Simulation summary

Q: What does HSE06+D3 give for a 2D sheet of In2Po5 (space group C2/m) (1 monolayer)?
A: The calculated smallest direct gap is 1.696 eV.

Task: estimate the r²SCAN result for NaSc2S3 (space group C2/m) (spin-orbit: if heavy).
Answer: logarithmic mean energy of the phonons that couple in r2SCAN, with any correction for spin-orbit coupling 22.8 meV and product of λ and the phonons' mean square energy in r2SCAN, with any correction for spin-orbit coupling 221 meV²

Q: What does PET-MAD-S 1.6 (machine-learned potential) give for Hf2N2O (space group I4/mmm)?
A: The lowest optical phonon at the zone centre (negative if imaginary) is 157.5 cm⁻¹, the mean lattice thermal conductivity at 300 K is 18.25 W/(m K), the lattice thermal conductivity across the c axis at 300 K is 21.93 W/(m K), the lattice thermal conductivity along the c axis at 300 K is 10.88 W/(m K) and the mean lattice thermal conductivity at 300 K with a single isotope of each element is 18.33 W/(m K).

Q: What does r2SCAN+U give for ZnFe2V3O11 (space group P-1)?
A: The elastic constant (C24) is -0.9 GPa, the elastic constant (C25) is 2.2 GPa, the elastic constant (C26) is -9.1 GPa, the elastic constant (C34) is -12.7 GPa, the elastic constant (C35) is 4.6 GPa and the elastic constant (C36) is 6.2 GPa.